Q: What does MACE-MPA-0 (machine-learned potential) give for InGaPSb (space group Pmm2)?
A: The cell volume is 112.0 Å³ and the number of formula units Z is 1.

Q: What does r²SCAN+D3(BJ) give for In₅GaTeSe₅ (space group Cm)?
A: The cell volume (Z = 2) is 718.1 Å³.